Calculated properties

Compound & Space group & Theory & Calculated band gap [eV] \\
\hline
As2S9 & C2221 & HSE06 & 2.7 \\
LiFe(AsO4)(OH) & P-1 & HSE06 & 4.0 \\
Ni2VS3 & P21/m & HSE06 & 0.0 \\
AcSiBr & R-3m & HSE06 & 0.0 \\
RbIn2Te4 & P-1 & HSE06 & 1.5 \\
Ba4Mg3Au & P4/mmm & r2SCAN & 0.0 \\
Li2PdCl5 & Cmcm & HSE06 & 0.0 \\
CsCuTe & C2/m & r2SCAN+rVV10 & 1.1 \\